Computed values

D022-Ni3Ti; PET-OMat-S (machine-learned potential); shear modulus (VRH average) 80.31 GPa; VRH-averaged elastic modulus E 210.6 GPa; elastic modulus C11 253.8 GPa; elastic modulus C12 152.8 GPa; elastic modulus C13 154.5 GPa; elastic modulus C33 244.1 GPa
ordered Ca2Si0.5Ge0.5 (space group R-3m); DFT-PBEsol; shear modulus (VRH average) 25.18 GPa; VRH-averaged elastic modulus E 61.96 GPa; elastic modulus C11 70.06 GPa; elastic modulus C12 19.91 GPa; elastic modulus C13 24.75 GPa